## Li2AgBi (F-43m)
r²SCAN+rVV10 results
density: 7.11 g/cm³
energy above competing phases: 44 meV/atom
cohesive energy: 2.61 eV/atom
states at Fermi level: 0.01 per eV per atom

## CaTiOF4 (Cc)
r²SCAN results
density: 3.02 g/cm³
energy above competing phases: 14 meV/atom
cohesive energy: 5.72 eV/atom

## MnMgK2F6 (P4/mmm)
r²SCAN+U results
density: 3.28 g/cm³
energy above competing phases: 10 meV/atom

## Al2K3F9 (P4/mmm)
r²SCAN results
density: 2.86 g/cm³
energy above competing phases: 69 meV/atom
cohesive energy: 4.76 eV/atom

## Al2NiY6 (Immm)
GGA-PBE results
density: 4.50 g/cm³
energy above competing phases: 8 meV/atom
cohesive energy: 4.39 eV/atom
states at Fermi level: 0.89 per eV per atom

## CrNaK2As2 (Ibam)
r²SCAN results
density: 3.08 g/cm³
cohesive energy: 2.53 eV/atom
states at Fermi level: 0.24 per eV per atom

## TaH (P42/mmc)
r²SCAN results
density: 14.57 g/cm³
energy above competing phases: 99 meV/atom
states at Fermi level: 0.22 per eV per atom
experiment: TaH (phase not stated): density = 15.1 g/cm³ (given as specific gravity)

## Os7Zr6Si5 (Imm2)
GGA-PBE results
density: 11.40 g/cm³
energy above competing phases: 29 meV/atom
cohesive energy: 7.35 eV/atom
states at Fermi level: 0.64 per eV per atom

## ZnVBrCl3 (Pmc21)
r²SCAN+U results
density: 3.24 g/cm³
energy above competing phases: 92 meV/atom

## LiHoF4 (lithium holmium fluoride) (I41/a)
r²SCAN+rVV10 results
density: 5.96 g/cm³
energy above competing phases: 1 meV/atom
experiment: density = 5.72 g/cm³ (scheelite)

## CuTlO2 (Cmcm)
vdW-DF-cx results
density: 6.83 g/cm³
energy above competing phases: 88 meV/atom

## Au2RhMn2 (I4/mmm)
r²SCAN results
density: 12.80 g/cm³
cohesive energy: 4.10 eV/atom
states at Fermi level: 0.30 per eV per atom